Simulation summary

Calculations on YCu2InO4 (P-3m1) with r2SCAN yield a total spin moment of 0.00 μB/formula unit.
Calculations on thorium(IV) chloride (ThCl4) (I41/amd) with r2SCAN yield a total spin moment of 0.00 μB/formula unit.
Calculations on PaIrGa2 (Cmcm) with r2SCAN yield a total spin moment of 0.00 μB/formula unit.
With HSE06, we obtain for MgZr(BO3)2 (R-3) a total spin moment of 0.00 μB/formula unit.
With r2SCAN, we obtain for Ca5Al2 (R-3m) a total spin moment of 0.00 μB/formula unit.
Calculations on CaF2 (I41/amd) with r2SCAN yield a total spin moment of 0.00 μB/formula unit.
With r2SCAN, we obtain for TiCoB (Pnma) a total spin moment of 0.00 μB/formula unit.
With PBE, we obtain for L12 Ni3Fe (Pm-3m) a total spin moment of 4.81 μB/formula unit.
Calculations on GdYMn2Fe2Si4 (C222) with optB86b-vdW+U (remark: another spin order may be lower) yield a total spin moment of 12.48 μB/formula unit.
With HSE06+D3, we obtain for c-boron monophosphide a total spin moment of 0.00 μB/formula unit.
Calculations on Zn4FeGaO7 (P63/mmc) with r2SCAN (remark: another spin order may be lower) yield a total spin moment of 5.00 μB/formula unit.
With r2SCAN, we obtain for Ac8Ru4O19 (P-4) a total spin moment of 0.00 μB/formula unit.
With r2SCAN, we obtain for La3Tb (I4/mmm) (remark: 4f moments left out) a total spin moment of 0.00 μB/formula unit.
With r2SCAN, we obtain for HoPtSn (P-62m) (remark: 4f moments left out) a total spin moment of 0.00 μB/formula unit.
With r2SCAN, we obtain for monoclinic Cr3S4 a total spin moment of 0.00 μB/formula unit.
Calculations on KTlI2 (C2/m) with r2SCAN yield a total spin moment of 0.00 μB/formula unit.
With r2SCAN, we obtain for CuMg2AlSe4 (Pmn21) a total spin moment of 0.00 μB/formula unit.
Calculations on VMoO5F (P-1) with r2SCAN+U yield a total spin moment of 0.00 μB/formula unit.
Calculations on GdPt2 (Fd-3m) with vdW-DF-cx (remark: in its own antiferromagnetic order) yield a total spin moment of 0.00 μB/formula unit.
Calculations on SrMoSiO6 (P-1) with r2SCAN yield a total spin moment of 0.00 μB/formula unit.
Calculations on tetrasulphur dinitride (S4N2) (P42nm) with r2SCAN+rVV10 yield a total spin moment of 0.00 μB/formula unit.
With r2SCAN+U, we obtain for copper(I) ferrite (CuFeO2) (Pna21) a total spin moment of 0.00 μB/formula unit.
With r2SCAN, we obtain for Pt4PdNi5 (P4/mmm) a total spin moment of 6.41 μB/formula unit.
Calculations on Li2FeNi3O8 (R-3m) with optB88-vdW yield a total spin moment of 0.05 μB/formula unit.
Calculations on SrZrFe4Ge4 (C2/m) with SCAN (remark: another spin order may be lower) yield a total spin moment of 9.01 μB/formula unit.
With r2SCAN, we obtain for Th2Ru3Os3B2 (R-3m) a total spin moment of 0.00 μB/formula unit.
With r2SCAN+rVV10, we obtain for Sr2Ca3Ga5Si5 (P-6m2) a total spin moment of 0.00 μB/formula unit.
With r2SCAN, we obtain for Ni3O4(OH)2 (P-1) a total spin moment of 0.00 μB/formula unit.
With PBEsol, we obtain for PdFe3 (Cmmm) (remark: another spin order may be lower) a total spin moment of 8.31 μB/formula unit.
Calculations on CoTaTe2 (P21/c) with r2SCAN+rVV10 yield a total spin moment of 0.00 μB/formula unit.
Calculations on Ag2BaSnS4 (I-42m) with HSE06 yield a total spin moment of 0.00 μB/formula unit.
Calculations on AgSe (R-3m) with r2SCAN yield a total spin moment of 0.00 μB/formula unit.